We ran r2SCAN on VCo4Ge2 (R-3m) and found that its E above hull is 143 meV/atom, its cohesive energy per atom is 4.52 eV/atom, its DOS at the Fermi level is 0.50 per eV per atom, its unrenormalised electronic heat capacity coefficient is 8.19 mJ/(mol K²) and its density is 8.21 g/cc.